Calculated properties

r²SCAN+rVV10 gives the CdSe(100) (F4̄3m)/InAs(100) (F4̄3m) heterojunction, coincidence cell 3 a barrier height for holes going from CdSe to InAs of -0.46 eV.
DFT-HSE06 gives I-42d CuAlSe2(101) on I-42d CuInS2(101) (remark: not checked against measurements) a barrier height for holes going from CuAlSe₂ to CuInS₂ of 0.01 eV and a barrier height for electrons going from CuInS₂ to CuAlSe₂ of 1.13 eV.